Calculated properties

At the r2SCAN level, MgFeNi₂Sb₂ [I-42d] shows a largest atomic moment of 3.30 μB, a magnetisation of 0.45 T, a size of the spin polarisation at Fermi level of 100 % and a lead of parallel spins over the best other order of 64 meV per magnetic atom.